BaMoF5 (P212121, no. 19)
functional: r²SCAN+U
enthalpy of formation: -3.42 eV atom⁻¹

Cr2GeSe4 (Pnma, no. 62)
functional: r2SCAN
enthalpy of formation: -0.55 eV atom⁻¹

CsNaCl2 (P4/nmm, no. 129)
functional: WC
remark: doubtful: it includes the strain energy of another functional's geometry
enthalpy of formation: -1.90 eV atom⁻¹

CoH2Br2 (C2/m)
functional: r²SCAN+U+rVV10
enthalpy of formation: -0.40 eV atom⁻¹

hexagonal lithium peroxide
functional: HSE06
enthalpy of formation: -1.43 eV atom⁻¹
measured: formation enthalpy -1.6549 eV/atom

InGaAl3As5 (R3m, no. 160)
functional: PBEsol
enthalpy of formation: -0.35 eV atom⁻¹

ScSnTe (P4/nmm, no. 129)
functional: HSE06
remark: doubtful: it includes the strain energy of another functional's geometry
enthalpy of formation: -0.88 eV atom⁻¹

MgNb4Se8 (C2/m, no. 12)
functional: r2SCAN
enthalpy of formation: -1.05 eV atom⁻¹

cubic perovskite strontium germanate
functional: r²SCAN0
enthalpy of formation: -2.47 eV atom⁻¹

PtAgBi2 (P-3m1, no. 164)
functional: r²SCAN+rVV10
enthalpy of formation: -0.14 eV atom⁻¹

Rh4Zn2Ga3 (I4/mmm, no. 139)
functional: r2SCAN
enthalpy of formation: -0.63 eV atom⁻¹

Y5AsSe5 (C2/m, no. 12)
functional: r²SCAN+rVV10
enthalpy of formation: -2.13 eV atom⁻¹

InGa2AsSb2 (Imm2, no. 44)
functional: HSE06
enthalpy of formation: -0.29 eV atom⁻¹

AgCuPtS2 (P21/m, no. 11)
functional: r²SCAN+rVV10
enthalpy of formation: -0.21 eV atom⁻¹

Sc2Ni4P3 (P-62m, no. 189)
functional: r2SCAN
enthalpy of formation: -1.09 eV atom⁻¹

InNpVCl6 (P-31c, no. 163)
functional: r²SCAN+U
enthalpy of formation: -1.79 eV atom⁻¹

Ag4Au3Ge (Immm)
functional: r2SCAN
enthalpy of formation: 0.05 eV atom⁻¹

WMo5 (Cmmm)
functional: r2SCAN
enthalpy of formation: 0.00 eV atom⁻¹

AgCu7 (Fm-3m, no. 225)
functional: optB86b-vdW
remark: doubtful: it includes the strain energy of another functional's geometry
enthalpy of formation: 0.06 eV atom⁻¹

Mg4CuIn3 (P4/mmm, no. 123)
functional: r2SCAN
enthalpy of formation: -0.11 eV atom⁻¹

Ti2Pt3S5Se5 (Cm, no. 8), isolated sheet, 1 monolayer
functional: r2SCAN
remark: doubtful: it includes the strain energy of another functional's geometry
enthalpy of formation: -0.81 eV atom⁻¹

Ag2ZnGeTe4 (I-42m)
functional: PET-MAD-S 1.6 (machine-learned potential)
enthalpy of formation: -0.21 eV atom⁻¹

Co2InAlO6 (Pnma, no. 62), non-spin-polarized
functional: r²SCAN+U
enthalpy of formation: -1.87 eV atom⁻¹

La4Ge2C (Cmce, no. 64)
functional: r2SCAN
enthalpy of formation: -0.66 eV atom⁻¹